DFT results

Cu4Zn5Si (C2/m) by r²SCAN -> absorptive part of the interband relative permittivity at 0.5 eV 96, absorptive part of the interband relative permittivity at 0.75 eV 76, absorptive part of the interband relative permittivity at 1 eV 47, absorptive part of the interband relative permittivity at 1.25 eV 31, absorptive part of the interband relative permittivity at 1.5 eV 24, absorptive part of the interband relative permittivity at 2 eV 18
In3GaSn3 (P-1) by r²SCAN -> number of electrons in occupied 5s states per In atom 1.3, occupied In 5s band centre relative to EF -4.84 eV, number of electrons in occupied 5p states per In atom 1.7, occupied In 5p band centre relative to EF -3.62 eV, number of electrons in occupied 4s states per Ga atom 1.3, occupied Ga 4s band centre relative to EF -5.54 eV
BeSiSb2 (I-42d) by evGW0@r2SCAN -> calculated Eg 1.02 eV
Sr2PtZnN (P4/mmm) by PBEsol -> cell volume per atom 21.9 Å³ per atom